DFT results

When ScRuAl [Pnma] is calculated with DFT (r2SCAN), the unscreened plasma energy of the conduction electrons is 3.98 eV, the lowest bare plasma energy over all polarisations is 3.27 eV, the lowest plasmon energy is 16.02 eV, the solar absorptance of an opaque sample is 40 %, the fraction of daylight transmitted by a 10-nm-thick film is 18 % and the spectral width of the hyperbolic regime is 0.00 eV.
We ran DFT (r2SCAN) on La2Rh2Cu [C2/c] and found that its unscreened plasma energy of the conduction electrons is 2.86 eV, its lowest bare plasma energy over all polarisations is 2.69 eV, its lowest plasmon energy is 10.80 eV, its solar absorptance of an opaque sample is 45 %, its fraction of daylight transmitted by a 10-nm-thick film is 21 % and its spectral width of the hyperbolic regime is 0.00 eV.